First-principles data

TiScN [P-6m2, hexagonal] by DFT (r2SCAN) → basal-plane resistivity due to electron-phonon scattering at room temperature 30.29 μΩ-cm, phonon-limited electrical resistivity ρ<sub>c</sub> at room temperature 36.25 μΩ-cm, λ 0.159, electron mean free path at room temperature 10.03 nm
NiWP2 [P63/mmc] by DFT (r2SCAN) → basal-plane resistivity due to electron-phonon scattering at room temperature 23.43 μΩ-cm, phonon-limited electrical resistivity ρ<sub>c</sub> at room temperature 21.18 μΩ-cm, λ 0.284, electron mean free path at room temperature 11.35 nm
ZnRhPtTi [I-4m2, tetragonal], cell parameters taken from TiPtNiZn by DFT (PBEsol) → basal-plane resistivity due to electron-phonon scattering at room temperature 15.74 μΩ-cm, phonon-limited electrical resistivity ρ<sub>c</sub> at room temperature 4.750 μΩ-cm, λ 0.218, electron mean free path at room temperature 12.77 nm